First-principles data

According to DFT (PBE), Mg₂NiCu in No. 186 has a cell volume of 125.8 Å³ and a number of atoms in the cell of 8.
According to GFN1-xTB (tight binding), Pb₆CdTe₇ in No. 139 has a cell volume (Z = 2) of 842.5 Å³ and a volume per atom of 30.09 Å³.
According to PET-OMat-S+D3(BJ) (machine-learned potential), InGaSe2 in P-6m2 has a unit cell volume of 215.6 Å³, a number of atoms in the cell of 8 and a volume per atom of 26.95 Å³.
At the DFT-LDA level, CaMgSiO₄ olivine shows a cell volume V of 326.5 Å³ and a number of atoms in the cell of 28.